r²SCAN predicts that witherite (BaCO₃) (at 300 K) has a constant-volume heat capacity of 1.80 MJ/(m³ K).

r²SCAN+rVV10 gives C4H4Li2O6 (C2221) (at 300 K) a constant-volume heat capacity of 2.06 MJ/(m³ K).

r²SCAN gives AlAsO4 (I-4) (at 300 K) a constant-volume heat capacity of 1.70 MJ/(m³ K).

r²SCAN+U gives Na₃Ca₂WO₆ (C2/m) (at 300 K) a constant-volume heat capacity of 2.67 MJ/(m³ K).